{"compound": "Co2Sn3", "space_group": "P-3m1", "method": "PBEsol+DMFT", "electronic heat capacity coefficient [mJ/(mol K²)]": 7.530}
{"compound": "Pt7Pd2", "space_group": "P-31m", "method": "PBEsol+DMFT", "electronic heat capacity coefficient [mJ/(mol K²)]": 43.758}
{"compound": "δ′-dititanium nitride (Ti2N)", "method": "PBEsol+DMFT", "electronic heat capacity coefficient [mJ/(mol K²)]": 3.813}
{"compound": "Ni4BGe", "space_group": "P4/mmm", "method": "PBEsol+DMFT", "electronic heat capacity coefficient [mJ/(mol K²)]": 5.898}